## C11b AlCr$_{2}$
LAK results
unit cell volume: 76.20 Å³
number of atoms in the cell: 6

## Ir$_{7}$Zr (space group #225)
DFT (PBEsol) results
unit cell volume: 467.1 Å³
number of atoms in the cell: 32